First-principles data

trigonal ZrVS4 (P-3m1) was studied in PBEsol+DMFT, where its Sommerfeld coefficient equals 36.720 mJ/(mol K²).
tetragonal ordered TaMo0.75W0.25 (P4/mmm) was studied in PBEsol+DMFT, where its Sommerfeld coefficient equals 3.118 mJ/(mol K²).